{"compound": "rock-salt CaSe", "space_group": "Fm-3m", "system": "-1.2% biaxial strain in the (001) plane", "method": "DFT-PBEsol", "shear modulus (Hill average) [GPa]": 36.59, "Young's modulus (Hill average) [GPa]": 90.39, "energy relative to the unstrained cell [meV/atom]": 3.516, "mean in-plane stress, positive in tension [GPa]": -1.702, "Poisson's ratio (Hill average)": 0.235}
{"compound": "Li", "space_group": "Im-3m", "method": "PET-MAD-S 1.6 (machine-learned potential)", "shear modulus (Hill average) [GPa]": 4.48, "Young's modulus (Hill average) [GPa]": 11.94, "elastic constant C11 [GPa]": 13.34, "elastic constant C12 [GPa]": 11.06, "elastic constant C44 [GPa]": 10.12, "Poisson's ratio (Hill average)": 0.332, "measured": "shear modulus = 4.22 GPa, Young's modulus = 11.7 GPa (bcc), C11 = 13.5 GPa (cubic, single crystal, 298 K, adiabatic), C12 = 11.44 GPa (bcc, single crystal, 298 K), C44 = 10.8 GPa (bcc, single crystal, 78 K, adiabatic), Poisson's ratio = 0.362"}
{"compound": "tetragonal PbTiO3", "space_group": "P4mm", "system": "at 20 GPa", "method": "DFT-PBEsol", "remark": "doubtful", "shear modulus (Hill average) [GPa]": 97.31, "Young's modulus (Hill average) [GPa]": 259.6, "elastic constant C44 [GPa]": 71.95, "Poisson's ratio (Hill average)": 0.334, "longitudinal speed of sound in a polycrystal [km/s]": 6.551, "measured": "PbTiO3 (P4mm) at ambient pressure: Young's modulus = 81 GPa (298 K); PbTiO3 (perovskite, P4mm) at ambient pressure: Poisson's ratio = 0.2 (ceramic, approximate); PbTiO3 (tetragonal, P4mm) at ambient pressure: C44 = 69 GPa"}
{"compound": "TlGaPAs", "space_group": "R3m, no. 160", "method": "PET-OMAD-S (machine-learned potential)", "shear modulus (Hill average) [GPa]": 29.86, "Young's modulus (Hill average) [GPa]": 76.50, "elastic constant C11 [GPa]": 105.0, "elastic constant C12 [GPa]": 38.53, "elastic constant C13 [GPa]": 29.97, "elastic constant C33 [GPa]": 117.1}